DFT results

| Crystal | Symmetry | Functional | Result |
|---|---|---|---|
| orthorhombic Ca5PdAu2 intermetallic | Pbam | DFT-r2SCAN | plasma frequency 3.03 eV; rms Fermi velocity 4.35 ×10⁵ m/s; resistivity times mean free path 24.5 ×10⁻¹⁶ Ω m²; lowest plasma frequency 2.36 eV; highest plasma frequency 3.33 eV; resistivity times mean free path along best axis 20.7 ×10⁻¹⁶ Ω m² |
| Ba5SrAg3 | C2/m | DFT-r2SCAN | plasma frequency 1.86 eV; rms Fermi velocity 2.48 ×10⁵ m/s; resistivity times mean free path 39.0 ×10⁻¹⁶ Ω m²; lowest plasma frequency 1.76 eV; highest plasma frequency 2.01 eV; resistivity times mean free path along best axis 37.5 ×10⁻¹⁶ Ω m² |
| Zr6NiAs2 | P-62m | DFT-r2SCAN | plasma frequency 3.10 eV; rms Fermi velocity 3.14 ×10⁵ m/s; resistivity times mean free path 16.7 ×10⁻¹⁶ Ω m²; lowest plasma frequency 2.07 eV; highest plasma frequency 4.51 eV; resistivity times mean free path along best axis 8.13 ×10⁻¹⁶ Ω m² |
| CaYAuZn | F-43m | DFT-r2SCAN | plasma frequency 5.01 eV; rms Fermi velocity 6.23 ×10⁵ m/s; resistivity times mean free path 12.9 ×10⁻¹⁶ Ω m² |
| monoclinic CeO7Si2Yb | C2 | r2SCAN+U | plasma frequency 0.13 eV; rms Fermi velocity 0.09 ×10⁵ m/s; resistivity times mean free path 272 ×10⁻¹⁶ Ω m²; lowest plasma frequency 0.07 eV; highest plasma frequency 0.19 eV; resistivity times mean free path along best axis 132 ×10⁻¹⁶ Ω m² |
| trigonal Ti2Ru4Ga3 intermetallic | P-3m1 | DFT-r2SCAN | plasma frequency 2.67 eV; rms Fermi velocity 3.94 ×10⁵ m/s; resistivity times mean free path 28.8 ×10⁻¹⁶ Ω m²; lowest plasma frequency 2.61 eV; highest plasma frequency 2.78 eV; resistivity times mean free path along best axis 25.5 ×10⁻¹⁶ Ω m² |
| triclinic iron selenide Fe3Se4 | P-1 | DFT-r2SCAN | plasma frequency 1.36 eV; rms Fermi velocity 2.26 ×10⁵ m/s; resistivity times mean free path 68.1 ×10⁻¹⁶ Ω m²; lowest plasma frequency 0.86 eV; highest plasma frequency 1.87 eV; resistivity times mean free path along best axis 45.1 ×10⁻¹⁶ Ω m² |
| antiperovskite Ca3GeN | - | DFT-r2SCAN | plasma frequency 2.92 eV; rms Fermi velocity 3.50 ×10⁵ m/s; resistivity times mean free path 22.0 ×10⁻¹⁶ Ω m²; spin polarisation of current -30 % |
| hexagonal hafnium sulfide HfS | P63/mmc | DFT-r2SCAN | plasma frequency 3.88 eV; rms Fermi velocity 5.32 ×10⁵ m/s; resistivity times mean free path 21.1 ×10⁻¹⁶ Ω m²; lowest plasma frequency 3.88 eV; highest plasma frequency 3.90 eV; resistivity times mean free path along best axis 20.3 ×10⁻¹⁶ Ω m² |
| CrCoIrAl | F-43m | DFT-r2SCAN | plasma frequency 2.28 eV; rms Fermi velocity 2.83 ×10⁵ m/s; resistivity times mean free path 28.7 ×10⁻¹⁶ Ω m²; spin polarisation of current 100 % |
| orthorhombic Ba2ZnGa5 intermetallic | Cmcm | DFT-r2SCAN | plasma frequency 2.34 eV; rms Fermi velocity 4.45 ×10⁵ m/s; resistivity times mean free path 42.5 ×10⁻¹⁶ Ω m²; lowest plasma frequency 1.57 eV; highest plasma frequency 3.14 eV; resistivity times mean free path along best axis 24.9 ×10⁻¹⁶ Ω m² |
| orthorhombic SrPdZn2In intermetallic | Imm2 | DFT-r2SCAN | plasma frequency 5.48 eV; rms Fermi velocity 6.84 ×10⁵ m/s; resistivity times mean free path 12.6 ×10⁻¹⁶ Ω m²; lowest plasma frequency 4.31 eV; highest plasma frequency 6.00 eV; resistivity times mean free path along best axis 10.2 ×10⁻¹⁶ Ω m² |
| monoclinic calcium zinc antimonide Ca3Zn2Sb4 | C2/m | r2SCAN+rVV10 | plasma frequency 2.58 eV; rms Fermi velocity 4.06 ×10⁵ m/s; resistivity times mean free path 32.5 ×10⁻¹⁶ Ω m²; lowest plasma frequency 0.83 eV; highest plasma frequency 3.25 eV; resistivity times mean free path along best axis 21.4 ×10⁻¹⁶ Ω m² |
| tetragonal Cr3FeIr12 intermetallic | P4/mmm | DFT-r2SCAN | plasma frequency 5.36 eV; rms Fermi velocity 4.28 ×10⁵ m/s; resistivity times mean free path 8.33 ×10⁻¹⁶ Ω m²; lowest plasma frequency 4.43 eV; highest plasma frequency 5.77 eV; resistivity times mean free path along best axis 7.20 ×10⁻¹⁶ Ω m² |
| Sr2EuSe3 | P-3m1 | r2SCAN+rVV10 | plasma frequency 0.48 eV; rms Fermi velocity 1.82 ×10⁵ m/s; resistivity times mean free path 602 ×10⁻¹⁶ Ω m²; lowest plasma frequency 0.43 eV; highest plasma frequency 0.50 eV; resistivity times mean free path along best axis 525 ×10⁻¹⁶ Ω m² |
| monoclinic Sc2Zr3Al3 intermetallic | Pm | DFT-r2SCAN | plasma frequency 1.73 eV; rms Fermi velocity 1.96 ×10⁵ m/s; resistivity times mean free path 34.8 ×10⁻¹⁶ Ω m²; lowest plasma frequency 1.51 eV; highest plasma frequency 1.96 eV; resistivity times mean free path along best axis 28.4 ×10⁻¹⁶ Ω m² |
| tetragonal Pd3Zn intermetallic | I4/mmm | DFT-r2SCAN | plasma frequency 4.42 eV; rms Fermi velocity 3.37 ×10⁵ m/s; resistivity times mean free path 11.3 ×10⁻¹⁶ Ω m²; lowest plasma frequency 3.21 eV; highest plasma frequency 4.92 eV; resistivity times mean free path along best axis 9.42 ×10⁻¹⁶ Ω m² |
| PtCu2Au | Fm-3m | DFT-r2SCAN | plasma frequency 6.57 eV; rms Fermi velocity 8.41 ×10⁵ m/s; resistivity times mean free path 10.3 ×10⁻¹⁶ Ω m² |
| trigonal vanadium manganese arsenide VMnAs2 | P-3m1 | DFT-r2SCAN | plasma frequency 2.39 eV; rms Fermi velocity 3.18 ×10⁵ m/s; resistivity times mean free path 30.4 ×10⁻¹⁶ Ω m²; lowest plasma frequency 2.23 eV; highest plasma frequency 2.67 eV; resistivity times mean free path along best axis 26.0 ×10⁻¹⁶ Ω m² |
| Nb5Ru6Cu | Immm | DFT-r2SCAN | plasma frequency 2.66 eV; rms Fermi velocity 2.46 ×10⁵ m/s; resistivity times mean free path 20.4 ×10⁻¹⁶ Ω m²; lowest plasma frequency 2.41 eV; highest plasma frequency 3.00 eV; resistivity times mean free path along best axis 15.7 ×10⁻¹⁶ Ω m² |
| V2MnIr2CuGa2 | P-4m2 | DFT-r2SCAN | plasma frequency 2.10 eV; rms Fermi velocity 2.44 ×10⁵ m/s; resistivity times mean free path 30.1 ×10⁻¹⁶ Ω m²; lowest plasma frequency 2.05 eV; highest plasma frequency 2.20 eV; resistivity times mean free path along best axis 29.3 ×10⁻¹⁶ Ω m² |
| Sc3Ir2In4 | P-6 | DFT-r2SCAN | plasma frequency 2.87 eV; rms Fermi velocity 4.12 ×10⁵ m/s; resistivity times mean free path 26.9 ×10⁻¹⁶ Ω m²; lowest plasma frequency 1.74 eV; highest plasma frequency 4.32 eV; resistivity times mean free path along best axis 12.4 ×10⁻¹⁶ Ω m² |
| orthorhombic MgPd3Ga intermetallic | Cmcm | DFT-r2SCAN | plasma frequency 5.92 eV; rms Fermi velocity 7.28 ×10⁵ m/s; resistivity times mean free path 10.9 ×10⁻¹⁶ Ω m²; lowest plasma frequency 5.59 eV; highest plasma frequency 6.41 eV; resistivity times mean free path along best axis 9.18 ×10⁻¹⁶ Ω m² |
| tetragonal BaNiAuSn2 intermetallic | P4/nmm | DFT-r2SCAN | plasma frequency 4.71 eV; rms Fermi velocity 6.26 ×10⁵ m/s; resistivity times mean free path 14.5 ×10⁻¹⁶ Ω m²; lowest plasma frequency 4.27 eV; highest plasma frequency 4.92 eV; resistivity times mean free path along best axis 12.9 ×10⁻¹⁶ Ω m² |
| orthorhombic Y4Ni3Ir intermetallic | Pmm2 | DFT-r2SCAN | plasma frequency 3.61 eV; rms Fermi velocity 3.74 ×10⁵ m/s; resistivity times mean free path 15.3 ×10⁻¹⁶ Ω m²; lowest plasma frequency 2.38 eV; highest plasma frequency 4.22 eV; resistivity times mean free path along best axis 11.6 ×10⁻¹⁶ Ω m² |
| tetragonal B2Co5SiTi2 | P4/mbm | DFT-r2SCAN | plasma frequency 2.41 eV; rms Fermi velocity 2.40 ×10⁵ m/s; resistivity times mean free path 22.0 ×10⁻¹⁶ Ω m²; lowest plasma frequency 1.58 eV; highest plasma frequency 3.52 eV; resistivity times mean free path along best axis 11.2 ×10⁻¹⁶ Ω m² |
| orthorhombic Eu3Rh intermetallic | Pnma | DFT-r2SCAN | plasma frequency 1.57 eV; rms Fermi velocity 1.89 ×10⁵ m/s; resistivity times mean free path 44.1 ×10⁻¹⁶ Ω m²; lowest plasma frequency 1.38 eV; highest plasma frequency 1.79 eV; resistivity times mean free path along best axis 37.2 ×10⁻¹⁶ Ω m² |
| Hf2Ni3Ga5 | Cmc21 | DFT-r2SCAN | plasma frequency 3.39 eV; rms Fermi velocity 4.31 ×10⁵ m/s; resistivity times mean free path 19.3 ×10⁻¹⁶ Ω m²; lowest plasma frequency 1.75 eV; highest plasma frequency 5.08 eV; resistivity times mean free path along best axis 9.05 ×10⁻¹⁶ Ω m² |
| hexagonal ScHf2Zn6 intermetallic | P6/mmm | DFT-r2SCAN | plasma frequency 4.28 eV; rms Fermi velocity 4.87 ×10⁵ m/s; resistivity times mean free path 13.7 ×10⁻¹⁶ Ω m²; lowest plasma frequency 3.82 eV; highest plasma frequency 5.09 eV; resistivity times mean free path along best axis 9.70 ×10⁻¹⁶ Ω m² |
| tetragonal CaPd2Zn9 intermetallic | I41/amd | DFT-r2SCAN | plasma frequency 4.11 eV; rms Fermi velocity 4.58 ×10⁵ m/s; resistivity times mean free path 14.8 ×10⁻¹⁶ Ω m²; lowest plasma frequency 3.99 eV; highest plasma frequency 4.17 eV; resistivity times mean free path along best axis 14.4 ×10⁻¹⁶ Ω m² |
| orthorhombic vanadium manganese germanide V2MnGe | Ama2 | DFT-r2SCAN | plasma frequency 2.18 eV; rms Fermi velocity 2.50 ×10⁵ m/s; resistivity times mean free path 28.1 ×10⁻¹⁶ Ω m²; lowest plasma frequency 1.99 eV; highest plasma frequency 2.48 eV; resistivity times mean free path along best axis 24.6 ×10⁻¹⁶ Ω m² |
| Ba2PdAu7 | P-4m2 | DFT-r2SCAN | plasma frequency 3.21 eV; rms Fermi velocity 7.02 ×10⁵ m/s; resistivity times mean free path 35.6 ×10⁻¹⁶ Ω m²; lowest plasma frequency 2.90 eV; highest plasma frequency 3.35 eV; resistivity times mean free path along best axis 34.7 ×10⁻¹⁶ Ω m² |